Simulation summary

Crystal	Symmetry	Theory	Result
tetragonal strontium palladium indium germanide (Sr$_2$Pd$_4$InGe$_3$)	P-4m2	r2SCAN meta-GGA	DOS at E$_F$ 0.51 per eV per atom
tetragonal strontium calcium fluoride (Sr$_3$CaF$_8$)	I4/mmm	r2SCAN meta-GGA	m$_e$* (DOS) 0.55 m_e; effective DOS N$_c$ (T = 300 K) 1e+19 cm^-3; energy separation to the next conduction band 1.06 eV; hole effective mass m$_p$* 3.4 m_e; valence band DOS mass 7.9 m_e; valence band effective density of states N$_v$ at room temperature 5.6e+20 cm^-3
cubic Mn-Cr-Ga compound Mn$_2$CrGa	Fm-3m	r2SCAN meta-GGA	net magnetization 1.04 μB per atom
MgIn2S4	P-42m	AM05	mean clamped-ion dielectric constant 5.326; mean long-wavelength refractive index 2.308; birefringence (n$_e$ − n$_o$) -0.094